Computed values

## Li8Zr5S14 (C2/m)
DFT (r2SCAN) results
electronic contribution to the dielectric constant: 7.20
frequency of the lowest-lying optic mode at the zone centre: 42 1/cm
frequency of the highest optical mode at the Γ point (LO–TO splitting included): 432 1/cm
average polar-mode frequency ⟨ω⟩: 83 1/cm

## TiCd (P4/nmm), (001) biaxial strain, ε∥ = +3%, ε⊥ = 0
rev-vdW-DF2 results
N(E) within ~0.2 eV of EF: 0.750 states/eV per atom
⟨vF⟩: 3.012 10⁵ m/s
half-trace of the in-plane stress tensor (compression negative): 5.335 GPa